* monoclinic calcium chromium oxide (Ca2Cr2O7) (space group C2/m): r2SCAN+U shifted to the HSE06 gap calculated absorption onset energy minus bandgap 0.10 eV, direct absorption edge (α = 10 μm⁻¹) 2.37 eV, α at 589 nm (direct transitions only) 0.00 per μm, theoretical maximum power conversion efficiency of a 0.5 μm thick solar cell from direct absorption 15.3 %
* Ni9O10 (space group P-1): r2SCAN+U shifted to the HSE06 gap calculated absorption onset energy minus bandgap 0.17 eV, direct absorption edge (α = 10 μm⁻¹) 2.27 eV, α at 589 nm (direct transitions only) 5.5 per μm, theoretical maximum power conversion efficiency of a 0.5 μm thick solar cell from direct absorption 20.3 %